Simulation summary

DFT-r2SCAN gives MgMnIn₄S₈ in No. 160 a √⟨u²⟩ per Cartesian component for Mg at 298 K of 0.107 Å, a √⟨u²⟩ per Cartesian component for Mn at 298 K of 0.121 Å, a √⟨u²⟩ per Cartesian component for In at 298 K of 0.107 Å and a √⟨u²⟩ per Cartesian component for S at 298 K of 0.101 Å.
DFT-r2SCAN gives Rb₃Nb(O₂)₄ (rubidium tetraperoxoniobate) in No. 121 a √⟨u²⟩ per Cartesian component for Rb at 298 K of 0.161 Å, a √⟨u²⟩ per Cartesian component for Nb at 298 K of 0.101 Å and a √⟨u²⟩ per Cartesian component for O at 298 K of 0.143 Å.
r2SCAN+rVV10 predicts that BaGa2Se2S2 in Cccm has a √⟨u²⟩ per Cartesian component for Ba at 298 K of 0.121 Å, a √⟨u²⟩ per Cartesian component for Ga at 298 K of 0.108 Å, a √⟨u²⟩ per Cartesian component for Se at 298 K of 0.109 Å and a √⟨u²⟩ per Cartesian component for S at 298 K of 0.113 Å.
DFT-r2SCAN gives NiCu in No. 194 a √⟨u²⟩ per Cartesian component for Ni at 298 K of 0.070 Å and a √⟨u²⟩ per Cartesian component for Cu at 298 K of 0.071 Å.
DFT-r2SCAN gives Ti₂NbC in No. 12 a √⟨u²⟩ per Cartesian component for Ti at 298 K of 0.067 Å, a √⟨u²⟩ per Cartesian component for Nb at 298 K of 0.099 Å and a √⟨u²⟩ per Cartesian component for C at 298 K of 0.071 Å.
DFT-r2SCAN gives Ca₂MgRuO₆ in No. 14 a √⟨u²⟩ per Cartesian component for Ca at 298 K of 0.086 Å, a √⟨u²⟩ per Cartesian component for Mg at 298 K of 0.069 Å, a √⟨u²⟩ per Cartesian component for Ru at 298 K of 0.056 Å and a √⟨u²⟩ per Cartesian component for O at 298 K of 0.082 Å.
DFT-r2SCAN gives SrZnAsO in No. 164 a √⟨u²⟩ per Cartesian component for Sr at 298 K of 0.086 Å, a √⟨u²⟩ per Cartesian component for Zn at 298 K of 0.095 Å, a √⟨u²⟩ per Cartesian component for As at 298 K of 0.086 Å and a √⟨u²⟩ per Cartesian component for O at 298 K of 0.092 Å.
r2SCAN+U predicts that CsFe(SO4)2 in P-3 has a √⟨u²⟩ per Cartesian component for Cs at 298 K of 0.147 Å, a √⟨u²⟩ per Cartesian component for Fe at 298 K of 0.090 Å, a √⟨u²⟩ per Cartesian component for S at 298 K of 0.088 Å and a √⟨u²⟩ per Cartesian component for O at 298 K of 0.118 Å.